crystal; method; remark; thermal conductivity k at 300 K [W/m·K]; 300 K electronic heat conductivity λe [W/m·K]; κL(300 K) [W/m·K]
a-Cu₂₀Ni₂₀P₂₀Pd₄₀; DFT-r2SCAN; "a learned potential made the glass; this method failed its lab check"; 5.59; 4.98; 0.61